Computed values

With HSE06, we obtain for monoclinic Ca2Mn2Si4O11(OH)4·2H2O (space group C2) a magnitude of the largest Mn magnetic moment within atomic spheres of 3.36 Bohr magnetons.
With the study of a defect in DD-RSH-CAM (with r2SCAN's lattice and size correction), we obtain for Ag_i in monoclinic ordered Sc0.25Ga0.75N (space group Cm) a deepest defect level from the nearest band edge (DD-RSH-CAM) of 0.66 eV.
Calculations on n-type conduction in cubic Ge1 In4 S4 (space group Pa-3) with HSE06 yield a maximum PF/τ at 300 K of 1.6 ×10¹⁰ W/(m K² s), a maximum PF/τ at 600 K of 4.5 ×10¹⁰ W/(m K² s) and a maximum PF/τ at 900 K of 7.8 ×10¹⁰ W/(m K² s).
Calculations on holes in K2Pb2Ge2O7 (space group P-3) with r2SCAN+SOC yield a thermoelectric power at 300 K and a carrier density of 1e+18 cm⁻³ of 680 μV K⁻¹, a thermoelectric power at 300 K and a carrier density of 1e+19 cm⁻³ of 482 μV K⁻¹, a thermoelectric power at 300 K and a carrier density of 1e+20 cm⁻³ of 286 μV K⁻¹ and a thermoelectric power at 300 K and a carrier density of 1e+21 cm⁻³ of 109 μV K⁻¹.